orthorhombic FeP<sub>2</sub>(101)/cubic Ge(100) interface by r2SCAN+rVV10 → separation work 2.15 J m-2, shortest distance across the interface 2.41 Å, interfacial dipole shift 0.10 eV
AgMn2SnSe4 [I-42m] by r2SCAN+rVV10 → modulus of rigidity 6.8 GPa, Young's modulus of elasticity 19.5 GPa, Poisson coefficient 0.44, ρ<sub>calc</sub> 5.04 g/cc, bulk modulus 49.8 GPa, universal anisotropy index (5G_V/G<sub>R</sub> + K<sub>V</sub>/K<sub>R</sub> − 6) 0.86
Zr<sub>2</sub>RuHg [P4/mmm] by DFT-PBEsol → lowest zone-centre optic mode frequency (negative when imaginary) 80.34 1/cm
Pd<sub>6</sub>Cu<sub>5</sub>In [Cmmm] by DFT-r2SCAN → ρλ along the worst axis 15.1 ×10⁻¹⁶ Ω m²
Ag<sub>2</sub>VO<sub>2</sub>(AsO<sub>4</sub>) [P-1] by DFT-r2SCAN → elastic modulus c<sub>24</sub> -8.1 GPa, elastic modulus c<sub>25</sub> 8.9 GPa, elastic modulus c<sub>26</sub> -9.0 GPa, elastic modulus c<sub>34</sub> -11.3 GPa, elastic modulus c<sub>35</sub> 5.4 GPa, elastic modulus c<sub>36</sub> -12.4 GPa
CaBi2PdO6 [R3], electrons by r2SCAN + spin-orbit coupling (remark: The undoped crystal's own electrons and holes change the coefficient by 10 μV/K or more up to 10¹⁸ per cm³ at 900 K, and the second set's often at heavier doping and lower temperature too. Those values hang on the gap, and on giving electrons and holes the same relaxation time. r2SCAN usually makes a gap too narrow. HSE06 gives these bands a gap of 2.23 eV) → S at carrier concentration 1e+18 cm⁻³ and T = 300 K -601 μV K⁻¹, S at carrier concentration 1e+19 cm⁻³ and T = 300 K -404 μV K⁻¹, S at carrier concentration 1e+20 cm⁻³ and T = 300 K -214 μV K⁻¹, S at carrier concentration 1e+21 cm⁻³ and T = 300 K -72 μV K⁻¹
ScMg2Pt3 [P4/mmm] by DFT-r2SCAN → ρλ along the worst axis 21.2 ×10⁻¹⁶ Ω m²
VSF<sub>3</sub> [P2<sub>1</sub>/c] by r2SCAN+U → m<sub>e</sub>*[100] 5.6 mₑ, effective electron mass in the b direction 17 mₑ